Computed values

SrZrN2 (space group P63/mmc)
functional: r2SCAN+rVV10
ΔHf: -1.64 eV/atom

CdGe5Te6 (space group R3m), without spin polarization
functional: r2SCAN+rVV10
ΔHf: -0.09 eV/atom